First-principles data

Within r2SCAN, Ge2 Sn2 Sr1 (space group P3̄m1, no. 164) is found to have a real part of the dielectric function at 633 nm of 12 and an Im(ε) at 633 nm of 28.